Calculated properties

TaRu2Zn (Fm-3m) by r2SCAN => energy of formation -0.40 eV/atom
Ga3Ir2Ba4 (No. 12) by r2SCAN => magnetisation 0.027 T, spin polarisation at Fermi level 8 %
2H-silver indium oxide (No. 194) by r2SCAN + SOC (remark: The undoped crystal's own electrons and holes change the coefficient by 10 μV/K or more up to 10¹⁸ per cm³ at 600 K and up to 10¹⁹ at 900 K, and the second set's often at heavier doping and lower temperature too. Those values, of which some even have their sign reversed, hang on the gap, and on giving electrons and holes the same relaxation time. r2SCAN usually makes a gap too narrow. HSE06 gives these bands a gap of 1.64 eV) => undoped Seebeck coefficient (a, 600 K) -310 μV/K, undoped Seebeck coefficient (a, 900 K) -179 μV/K, undoped Seebeck coefficient (c, 600 K) -468 μV/K, undoped Seebeck coefficient (c, 900 K) -316 μV/K
Sc3BiNa4S8 (No. 166) by r2SCAN => nearest neighbours (Sc–S) 2.62 Å, nearest neighbours (Bi–S) 2.76 Å, nearest neighbours (Na–S) 2.79 Å
Ag4Bi2O5 (Pnna) by r2SCAN => bulk over shear modulus 2.28, longitudinal sound speed 2.79 km/s, transverse sound speed 1.47 km/s, mean sound speed 1.64 km/s, Debye temperature 192 K, minimum lattice thermal conductivity 0.49 W/(m K)
Sn6Ru4Mg (No. 121) by r2SCAN => colour CIELAB (L*) 71, colour CIELAB (a*) 1, colour CIELAB (b*) -6, colour CIELAB (C*) 6
BePtBr6 (Cm) by r2SCAN => volume 31.1 Å³/atom
Zr2As (No. 189) by r2SCAN => mean Bader basin volume (Zr) 17.5 Å³, mean Bader basin volume (As) 24.6 Å³
Nb2FeS6 (No. 9) by PBEsol+DMFT => largest lasting moment of a d shell in the paramagnet 0.652 μB, largest instantaneous moment of a d shell 1.819 μB, mass enhancement of the quasiparticles 1.565
La4Sb2N2S (No. 12) by r2SCAN+rVV10 => reflectance (450 nm) 36 %, reflectance (550 nm) 34 %, reflectance (633 nm) 31 %, reflectance (650 nm) 31 %
rock-salt scandium monosulphide (No. 225), Se at the S position, 1-in-16 replacement by LDA => density of states within about 0.4 eV of the Fermi level 0.564 states/eV per atom
GaOF (No. 92) by r2SCAN => strongest Raman line 381 cm-1, strongest Raman line percent of area 44, strongest Raman line efficiency 45 ×10⁻⁹ per cm per sr, total Raman efficiency 100 ×10⁻⁹ per cm per sr, mean electronic permittivity 2.92